Computed values

| compound | symmetry | method | result |
|---|---|---|---|
| IrCuB | Fdd2 | r2SCAN | magnitude of e²qQ/h at the B site 1.19 MHz; highest-frequency B NQR line 0.644 MHz |
| In2Ru2Y5 | #64 | r2SCAN | magnitude of e²qQ/h at the In site 180 MHz; highest-frequency In NQR line 27.7 MHz |
| C38H30N2O2 | #2 | r2SCAN+rVV10 | magnitude of e²qQ/h at the N site 4.92 MHz; highest-frequency N NQR line 4.06 MHz |
| NaDy(SO4)2·H2O | #152 | r2SCAN | magnitude of e²qQ/h at the H site 0.290 MHz; highest-frequency H NQR line 0.226 MHz; EFG Vzz (S) -0.43 ×10²¹ V/m²; ηQ(S) 0.80; magnitude of e²qQ/h at the S site 0.724 MHz; highest-frequency S NQR line 0.399 MHz |
| HgMgSe4Zn2 | #121 | r2SCAN+rVV10 | magnitude of e²qQ/h at the Zn site 3.14 MHz; highest-frequency Zn NQR line 0.942 MHz; EFG Vzz (Se) -10.7 ×10²¹ V/m²; ηQ(Se) 0.42 |
| AlAu2CaMg | #119 | r2SCAN | magnitude of e²qQ/h at the Mg site 1.24 MHz; highest-frequency Mg NQR line 0.373 MHz; EFG Vzz (Al) -0.36 ×10²¹ V/m²; ηQ(Al) 0.00; magnitude of e²qQ/h at the Al site 1.26 MHz; highest-frequency Al NQR line 0.378 MHz |
| As2Ni2Sr | #139 | r2SCAN | magnitude of e²qQ/h at the Ni site 4.99 MHz; highest-frequency Ni NQR line 2.50 MHz; EFG Vzz (As) 8.20 ×10²¹ V/m²; ηQ(As) 0.00; magnitude of e²qQ/h at the As site 61.7 MHz; highest-frequency As NQR line 30.8 MHz |
| Co3MgZr2 | #123 | r2SCAN | magnitude of e²qQ/h at the Zr site 5.72 MHz; highest-frequency Zr NQR line 1.72 MHz |
| LaNi2Pt | #166 | r2SCAN | magnitude of e²qQ/h at the Ni site 19.2 MHz; highest-frequency Ni NQR line 9.60 MHz |
| Cu4GaIn | #12 | r2SCAN | magnitude of e²qQ/h at the Ga site 42.5 MHz; highest-frequency Ga NQR line 23.7 MHz |
| BiAuO2 | R-3m | r2SCAN | magnitude of e²qQ/h at the O site 3.68 MHz; highest-frequency O NQR line 1.10 MHz |
| Pt2ZrGa | Cmcm | r2SCAN | magnitude of e²qQ/h at the Ga site 12.4 MHz; highest-frequency Ga NQR line 6.96 MHz |
| GaGe4Pt3Sr2 | #115 | r2SCAN | magnitude of e²qQ/h at the Ga site 24.9 MHz; highest-frequency Ga NQR line 12.5 MHz |
| Co3ZnZr2 | #166 | r2SCAN | magnitude of e²qQ/h at the Co site 23.6 MHz; highest-frequency Co NQR line 5.05 MHz; EFG Vzz (Zn) -2.48 ×10²¹ V/m²; ηQ(Zn) 0.00; magnitude of e²qQ/h at the Zn site 7.33 MHz; highest-frequency Zn NQR line 2.20 MHz |
| SrAs2O6 | P63/mcm | r2SCAN | magnitude of e²qQ/h at the As site 7.59 MHz; highest-frequency As NQR line 3.80 MHz; EFG Vzz (O) -11.0 ×10²¹ V/m²; ηQ(O) 0.94; magnitude of e²qQ/h at the O site 6.80 MHz; highest-frequency O NQR line 1.82 MHz |
| Ca2NiP3Zn2 | #194 | r2SCAN | magnitude of e²qQ/h at the Zn site 7.13 MHz; highest-frequency Zn NQR line 2.14 MHz |
| Ni9SbZn2 | #123 | r2SCAN | magnitude of e²qQ/h at the Sb site 53.2 MHz; highest-frequency Sb NQR line 16.0 MHz |
| ScTc2Be9 | P63/mmc | r2SCAN | magnitude of e²qQ/h at the Tc site 10.4 MHz; highest-frequency Tc NQR line 1.74 MHz |
| F11NaNiZr2 | #12 | r2SCAN+U | magnitude of e²qQ/h at the Ni site 3.66 MHz; highest-frequency Ni NQR line 1.84 MHz; EFG Vzz (Zr) -5.83 ×10²¹ V/m²; ηQ(Zr) 0.80; magnitude of e²qQ/h at the Zr site 24.8 MHz; highest-frequency Zr NQR line 6.79 MHz |
| HfN2Sc2 | #166 | r2SCAN | magnitude of e²qQ/h at the Hf site 94.1 MHz; highest-frequency Hf NQR line 20.2 MHz; EFG Vzz (N) 0.08 ×10²¹ V/m²; ηQ(N) 0.00; magnitude of e²qQ/h at the N site 0.038 MHz; highest-frequency N NQR line 0.028 MHz |
| Ni2BiS | I-42d | r2SCAN | magnitude of e²qQ/h at the Bi site 494 MHz; highest-frequency Bi NQR line 82.3 MHz; EFG Vzz (S) -3.01 ×10²¹ V/m²; ηQ(S) 0.00; magnitude of e²qQ/h at the S site 5.04 MHz; highest-frequency S NQR line 2.52 MHz |
| As2O8PbSn | #12 | r2SCAN | magnitude of e²qQ/h at the As site 59.3 MHz; highest-frequency As NQR line 29.7 MHz |
| Sr2LaInN | P4/mmm | r2SCAN+rVV10 | magnitude of e²qQ/h at the La site 203 MHz; highest-frequency La NQR line 43.6 MHz; EFG Vzz (In) 16.3 ×10²¹ V/m²; ηQ(In) 0.00; magnitude of e²qQ/h at the In site 304 MHz; highest-frequency In NQR line 50.7 MHz |
| Sr2Pt6SbAs | Pmmn | r2SCAN | magnitude of e²qQ/h at the Sb site 112 MHz; highest-frequency Sb NQR line 31.9 MHz; EFG Vzz (As) -4.77 ×10²¹ V/m²; ηQ(As) 0.25; magnitude of e²qQ/h at the As site 35.9 MHz; highest-frequency As NQR line 18.1 MHz |
| MnPtZn | #189 | r2SCAN | magnitude of e²qQ/h at the Zn site 14.8 MHz; highest-frequency Zn NQR line 4.09 MHz |
| BaLaO6SrW | #2 | r2SCAN+U | magnitude of e²qQ/h at the Sr site 51.7 MHz; highest-frequency Sr NQR line 8.59 MHz |
| Hf2PdZr | #123 | r2SCAN | magnitude of e²qQ/h at the Zr site 19.3 MHz; highest-frequency Zr NQR line 5.78 MHz; EFG Vzz (Pd) -4.90 ×10²¹ V/m²; ηQ(Pd) 0.00; magnitude of e²qQ/h at the Pd site 78.3 MHz; highest-frequency Pd NQR line 23.5 MHz |
| Cd3KNaO4 | #8 | r2SCAN | magnitude of e²qQ/h at the Na site 4.08 MHz; highest-frequency Na NQR line 2.29 MHz |
| BrIRbTl | #123 | r2SCAN+rVV10 | magnitude of e²qQ/h at the Br site 47.3 MHz; highest-frequency Br NQR line 23.7 MHz |
| Ca2InN | #63 | r2SCAN | magnitude of e²qQ/h at the N site 0.846 MHz; highest-frequency N NQR line 0.797 MHz |
| NiVZn | #107 | r2SCAN | magnitude of e²qQ/h at the Ni site 1.09 MHz; highest-frequency Ni NQR line 0.570 MHz; EFG Vzz (Zn) -2.30 ×10²¹ V/m²; ηQ(Zn) 0.07; magnitude of e²qQ/h at the Zn site 6.78 MHz; highest-frequency Zn NQR line 2.03 MHz |
| Cl6CrInTl2 | #148 | r2SCAN+U+rVV10 | magnitude of e²qQ/h at the Cl site 21.7 MHz; highest-frequency Cl NQR line 10.9 MHz |